Computed values

[r2SCAN+rVV10] triclinic C₁₄H₁₀Cl₂N₂O (P1̄): energy offset between the first and second valence bands = 0.10 eV
[r2SCAN+rVV10] triclinic C₁₁H₉F₂N₅OS (P1̄): energy offset between the first and second valence bands = 0.00 eV